NiAuCuIn (P4₂/mmc, #131) by PET-OMat-S (machine-learned potential) → unit-cell volume 121.9 Å³, number of atoms in the cell 8, volume per atom 15.24 Å³
Ni3Si2Te4 (R-3m) by r²SCAN+rVV10 → unit-cell volume (hexagonal axes) 1055 Å³, number of atoms in the cell 54
Li₂ScGaSe₄ (I4̄, #82) by r²SCAN+D3(BJ)-ATM → unit-cell volume (Z = 2) 392.4 Å³
Tl₂InBi₃ (P3̄m1, #164) by DFT (PBEsol) → unit-cell volume 176.3 Å³, number of atoms in the cell 6
Ag₅Au₂ (I4/mmm, #139) by DFT (r2SCAN) → unit-cell volume 242.9 Å³, number of formula units Z 2, volume per atom 17.35 Å³
Cu₃PSSe₃ (Cm, #8) by PET-OMAD-S (machine-learned potential) → unit-cell volume (16 atoms) 305.5 Å³
Cs₂Bi₂O₅ (P1, #1) by WC → unit-cell volume (9 atoms) 213.4 Å³
CoPtNiGa (P4/nmm, #129) by MACE-MPA-0 (machine-learned potential) → unit-cell volume 103.9 Å³, number of atoms in the cell 8